Simulation summary

YLuGe2O7 (C2) was studied in mBEEF (remark: doubtful: the cell and its end members may not have kept one structure), where its excess enthalpy over a mechanical mixture of C2/m Lu₂Ge₂O₇ and C2/m Y₂Ge₂O₇ equals -2.419 meV atom⁻¹.